First-principles data

| Crystal | Space group | Method | Result |
|---|---|---|---|
| MnFeCo3Ni3 | P-4m2 | PET-OMat-S (machine-learned potential) | cell volume V 88.81 Å³; number of atoms in the cell 8; volume per atom 11.10 Å³ |
| InSn | P4/mmm | r2SCAN | cell volume V (2 atoms) 53.83 Å³ |
| Pb3ZnSe4 | R-3m | GFN1-xTB (tight binding) | cell volume V (hexagonal axes) 597.9 Å³; number of atoms in the cell 24; volume per atom 24.91 Å³ |
| C7H6CuMo2N4O7 | P-1 | r²SCAN+rVV10 | cell volume V 545.4 Å³; number of formula units Z 2 |